DFT results

According to r²SCAN, Pt2TiAl [I4/mmm] has a unit-cell volume of 121.0 Å³ and a number of formula units Z of 2. At the r²SCAN level, Ba4Y2Cu6NiO15 [Cmmm] shows a unit-cell volume (56 atoms) of 748.2 Å³. At the PET-MAD-S 1.6 (machine-learned potential) level, La2Ir3GaSi4 [P-4m2] shows a unit-cell volume (10 atoms) of 179.3 Å³ and a volume per atom of 17.93 Å³. According to r²SCAN, La2Ni2Rh [Cmce] has a unit-cell volume (20 atoms) of 392.4 Å³. According to r²SCAN, Hf3TiPt6 [Amm2] has a unit-cell volume of 342.1 Å³ and a number of formula units Z of 2. According to vdW-DF-cx, EuGe2-type CaSi2 has a unit-cell volume (Z = 1) of 62.94 Å³ and a volume per atom of 20.98 Å³. At the HSEsol level, CuGaTeS [Cc] shows a unit-cell volume (16 atoms) of 354.2 Å³ and a volume per atom of 22.14 Å³. At the HSEsol level, RbAgHgTe2 [P3m1] shows a unit-cell volume of 166.4 Å³, a number of atoms in the cell of 5 and a volume per atom of 33.27 Å³. According to r²SCAN, Ba2Ti3O8 [Cmmm] has a unit-cell volume (26 atoms) of 319.3 Å³. At the GGA-PBEsol level, Pd7ZnSb2As2 [I4/mmm] shows a unit-cell volume of 441.2 Å³ and a number of formula units Z of 2. At the SevenNet-l3i5 (machine-learned potential) level, GaBr2I [P63/mmc] shows a unit-cell volume (Z = 2) of 322.3 Å³. According to r2SCAN+rVV10, Pr2TeSe2 [I-42d] has a unit-cell volume of 2299 Å³ and a number of formula units Z of 16. At the AM05 level, Hf4CN [Cmmm] shows a unit-cell volume of 185.1 Å³ and a number of formula units Z of 2. At the r2SCAN+SOC level, Ga2Al3Sb5 [I-4m2] shows a unit-cell volume of 584.4 Å³, a number of atoms in the cell of 20 and a volume per atom of 29.22 Å³. At the rev-vdW-DF2 level, WMo3Te8 [Pmm2] shows a unit-cell volume of 304.6 Å³, a number of formula units Z of 1 and a volume per atom of 25.38 Å³. According to AM05, α-Sn [Fd-3m] has a unit-cell volume of 282.4 Å³, a number of atoms in the cell of 8 and a volume per atom of 35.30 Å³. At the GGA-PBEsol level, NbW2C [Cmcm] shows a unit-cell volume (16 atoms) of 211.3 Å³. At the PET-OMAD-S (machine-learned potential) level, Nb2BP [P63/mmc] shows a unit-cell volume (8 atoms) of 110.9 Å³. At the r²SCAN level, Zn8CrTa15N32 [P1] shows a unit-cell volume (Z = 1) of 664.2 Å³. According to HSE, Ti2SnN [P63/mmc] has a unit-cell volume of 114.5 Å³ and a number of atoms in the cell of 8. At the r²SCAN level, AuCu3-type YTl3 shows a unit-cell volume (4 atoms) of 105.9 Å³. At the OFR2 level, Ti4Si3GeTe4 [I-42m] (remark: doubtful: it relaxed to a cell whose proportions differ from the given one's by over 8%) shows a unit-cell volume of 483.6 Å³ and a number of formula units Z of 2. At the GGA-PBEsol level, Zr3Si3N8 [P31c] shows a unit-cell volume (28 atoms) of 377.1 Å³. At the PBEsol+D3 level, CO2 [C2/c] shows a unit-cell volume (Z = 8) of 180.8 Å³ and a volume per atom of 7.533 Å³.